| Compound | Space group | Theory | Cell volume [Å³] | Number of atoms in the cell |
|---|---|---|---|---|
| lanthanum zirconium scandium germanide La2ZrScGe2 | #71 | DFT (PBEsol) | 295.0 | 12 |
| indium selenide In2Se | #194 | DFT (PBEsol) | 161.3 | 6 |